Computed values

crystal & space group & case & functional & result \\
\hline
TaNb5C4 & C2/m & (20-1) surface, ending in half a plane of Nb over 2 C & r²SCAN & scalar surface stress ½ Tr f (positive if tensile) 2.4 N/m \\
CsRb5BaSi8O20 & Pm & - & Boltzmann equation in r2SCAN & relative coherence contribution to the lattice thermal conductivity at 300 K (BTE, r2SCAN) 50.00 %; lattice thermal conductivity anisotropy ratio κ$_{max}$/κ$_{min}$ at 300 K (BTE, r2SCAN) 2.49; κ$_{lat}$ along the lowest-conductivity axis (T = 300 K, BTE, r²SCAN) 0.47 W/(m·K); average phonon linewidth-to-frequency ratio at 300 K from the Boltzmann transport equation with r2SCAN 6.70 %; lattice thermal conductivity (κ$_{xx}$ + κ$_{yy}$ + κ$_{zz}$)/3 at 300 K in r2SCAN 0.73 W/(m·K) \\